Simulation summary

| Formula | Space group | Case | Functional | Remark | Result |
|---|---|---|---|---|---|
| tungsten trioxide | No. 14 | Cu in an interstitial position | r2SCAN with HSE06 band edges | further charges may be stable | zero phonon line (hole capture at charge +1) 1.96 eV; relaxation energy (hole capture at charge +1) 0.83 eV; emission peak if radiative (hole capture at charge +1) 1.14 eV; emission width at 300 K (hole capture at charge +1) 0.54 eV |
| Ge4 La2 Ni1 Pd1 | No. 38 | - | r²SCAN | - | reflectance (450 nm) 45 %; reflectance (550 nm) 48 %; reflectance (633 nm) 47 %; reflectance (650 nm) 48 % |
| Ca1 K4 O12 U3 | No. 229 | p-type transport | r2SCAN + spin-orbit coupling | - | Seebeck coefficient at 300 K (doping 1e+18 per cm³) 622 μV/K; Seebeck coefficient at 300 K (doping 1e+19 per cm³) 424 μV/K; Seebeck coefficient at 300 K (doping 1e+20 per cm³) 232 μV/K; Seebeck coefficient at 300 K (doping 1e+21 per cm³) 80 μV/K |
| Nb1 Ni1 Sn1 | No. 216 | - | r²SCAN | - | nearest neighbours (Nb–Ni) 2.59 Å; nearest neighbours (Ni–Sn) 2.59 Å |
| NaIn2F7 | Cmmm | - | r²SCAN | - | electrons per atom (filled shells, In 5s) 0.4; band centre from the valence band top (filled shells, In 5s) -4.49 eV; electrons per atom (filled shells, In 5p) 0.5; band centre from the valence band top (filled shells, In 5p) -2.72 eV; electrons per atom (filled shells, F 2p) 5.7; band centre from the valence band top (filled shells, F 2p) -1.59 eV |
| Hf5 In5 Ti2 | No. 12 | - | r²SCAN | - | largest spin moment within a sphere 0.57 μB |
| orthorhombic SiS2 | Ibam | Li substituting for Si, 1 in 12 | rVV10 | - | theoretical widest gap near the Fermi level 1.997 eV; theoretical gap between filled and empty levels 0.185 eV |
| Li2 Np1 S3 | No. 12 | - | r2SCAN shifted to the HSE06 gap | - | refractive index at 589 nm (perpendicular to the ab plane) 2.42; refractive index at 589 nm (at 24° from b) 2.57; refractive index at 589 nm (at 24° from a) 2.61 |
| Ca5 Cu2 Ir2 O12 | No. 1 | - | HSE06 | - | sizes of the largest moments within atomic spheres (Ir) 0.86 μB; sizes of the largest moments within atomic spheres (Cu) 0.71 μB; sizes of the largest moments within atomic spheres (O) 0.27 μB |
| MnNb2Se4 | C2/m | - | HSE06 | - | theoretical band gap 0.00 eV |
| η-AuSn4 | No. 68 | ε_[100] = +3%, uniaxial | PBEsol | - | lowest optical phonon at the zone centre (negative if imaginary) 27.95 cm⁻¹ |
| As1 Ca1 Mg1 P1 Sr1 | No. 36 | - | r2SCAN+rVV10 | - | field gradient Vzz (Sr) 4.08 ×10²¹ V/m²; field gradient's asymmetry (Sr) 0.42; quadrupole coupling size (Sr) 30.1 MHz; highest NQR line (Sr) 4.94 MHz; field gradient Vzz (Ca) 1.94 ×10²¹ V/m²; field gradient's asymmetry (Ca) 0.34 |
| Ra2FeThO6 | Fm-3m | - | HSE06 | - | sizes of the largest moments within atomic spheres (Fe) 3.75 μB |
| SrSnV2O8 | C2/c | Sn vacancy | r2SCAN with HSE06 band edges | further charges may be stable | zero phonon line (hole capture at charge -2) 2.88 eV; relaxation energy (hole capture at charge -2) 1.13 eV; mean phonon energy (hole capture at charge -2) 54 meV; lower bound on the Huang Rhys factor (hole capture at charge -2) 21.2; classical barrier to nonradiative capture (hole capture at charge -2) 0.67 eV; emission peak if radiative (hole capture at charge -2) 1.74 eV |
| Ca3 Cu2 Ga3 | No. 63 | - | r²SCAN | - | states at the Fermi level 0.56 per eV per atom |
| Ni3 Pt4 V1 | No. 139 | - | r²SCAN | - | density 15.7 g/cm³ |